{"formula": "Sc2LaN3", "sg": "#194", "xc": "r2SCAN", "net magnetic moment [μB/formula unit]": 0.00}
{"formula": "MoYN3", "sg": "#33", "xc": "r2SCAN", "net magnetic moment [μB/formula unit]": 0.00}
{"formula": "Au2(O2)F6", "sg": "C2/m", "xc": "r²SCAN+rVV10", "net magnetic moment [μB/formula unit]": 0.00}
{"formula": "arsenic pentachloride", "sg": "#215", "xc": "r2SCAN", "net magnetic moment [μB/formula unit]": 0.00}
{"formula": "Cu3LaCa", "sg": "#63", "xc": "r2SCAN", "net magnetic moment [μB/formula unit]": 0.00}
{"formula": "TcWCl7", "sg": "#12", "xc": "r²SCAN+U", "net magnetic moment [μB/formula unit]": 0.00}
{"formula": "Li19Na9Si7O28", "sg": "#1", "xc": "r2SCAN", "net magnetic moment [μB/formula unit]": 0.00}
{"formula": "Mn3GeN4", "sg": "#121", "xc": "r2SCAN", "net magnetic moment [μB/formula unit]": 3.00}
{"formula": "Mn3Li5N4", "sg": "#111", "xc": "r2SCAN", "net magnetic moment [μB/formula unit]": 0.00}
{"formula": "WSi3", "sg": "#136", "xc": "r2SCAN", "net magnetic moment [μB/formula unit]": 0.00}
{"formula": "BaSr2P2O8", "sg": "#160", "xc": "r2SCAN", "net magnetic moment [μB/formula unit]": 0.00}
{"formula": "NiPdCoFe3", "sg": "#8", "xc": "PBEsol", "remark": "another spin order may be lower", "net magnetic moment [μB/formula unit]": 10.40}
{"formula": "Cs4KAg3F12", "sg": "I4/mmm", "xc": "r2SCAN", "net magnetic moment [μB/formula unit]": 0.00}
{"formula": "Pt3Ni2", "sg": "C2/m", "xc": "LDA", "net magnetic moment [μB/formula unit]": 1.82}
{"formula": "MnGa11Se30", "sg": "P1", "xc": "r²SCAN+rVV10", "remark": "the magnetic order is undecided", "net magnetic moment [μB/formula unit]": 4.00}
{"formula": "Hf4Cu3LaO12", "sg": "#204", "xc": "r2SCAN", "remark": "the magnetic order is undecided", "net magnetic moment [μB/formula unit]": 2.0}